formula & symmetry & theory & result \\
\hline
AgTeBr$_{4}$ & No. 66 & r²SCAN+rVV10 & principal EFG component V$_{zz}$ at the Ag site 1.09 ×10²¹ V/m²; asymmetry parameter of the electric field gradient at Ag 0.05; principal EFG component V$_{zz}$ at the Te site 39.7 ×10²¹ V/m²; asymmetry parameter of the electric field gradient at Te 0.03 \\
SrYGa$_{2}$ & No. 123 & DFT-r2SCAN & ρλ product along the least favorable axis 30.2 ×10⁻¹⁶ Ω m² \\